DFT results

TaSi (space group P213) by r²SCAN -> conventional cell volume 126.2 Å³, number of formula units Z 4